Computed values

| formula | space group | method | remark | magnetic moment per formula unit [μB] |
|---|---|---|---|---|
| K2AgFeH6 | P4/mmm | AM05 | another spin order may be lower | 1.77 |